| formula | symmetry | functional | result |
|---|---|---|---|
| La2FeAlO6 | P4/mmm | MACE-MPA-0 (machine-learned potential) | unit cell volume 116.7 Å³; number of formula units Z 1 |
| cubic calcium zirconate | Pm-3m | r2SCAN | unit cell volume (Z = 1) 69.52 Å³ |